Simulation summary

| Compound | Symmetry | System | Theory | Remark | Result |
|---|---|---|---|---|---|
| orthorhombic B1 Cu1 Ti1 | Cmcm | - | r²SCAN | - | imaginary dielectric function ε2 (interband only) at 0.5 eV 18; imaginary dielectric function ε2 (interband only) at 0.75 eV 17; imaginary dielectric function ε2 (interband only) at 1 eV 19; imaginary dielectric function ε2 (interband only) at 1.25 eV 23; imaginary dielectric function ε2 (interband only) at 1.5 eV 22; imaginary dielectric function ε2 (interband only) at 2 eV 20 |
| trigonal N8 O6 P6 Sr3 | P-3 | - | r²SCAN | - | 15 component of the elastic stiffness tensor in Voigt notation -8.0 GPa |
| monoclinic Mg2 N3 Ta1 | C2/m | C-on-N substitution, 4i position, fractional coordinates 0.23, 0, 0.74 | r2SCAN with HSE06 band edges | further charges may be stable | (0/-) CTL above the VBM 0.21 eV; (0/-) CTL below the CBM 1.92 eV |
| triclinic Mg2 O7 S2 | P-1 | - | r²SCAN | - | Pugh ratio (K/G) 2.28; longitudinal sound velocity 6.47 km/s; S-wave velocity VS 3.40 km/s; mean sound speed 3.80 km/s; Debye temperature θD 483 K; lower limit of lattice thermal conductivity 1.3 W/mK |